Calculations on Fr3Na2AgSbP (space group R3m) with GGA-PBEsol yield a unit cell volume (hexagonal axes, 24 atoms) of 837.7 Å³ and a volume per atom of 34.91 Å³. With GGA-PBEsol, we obtain for Y3Sb2S (space group P-3m1) a unit cell volume (Z = 1) of 154.3 Å³.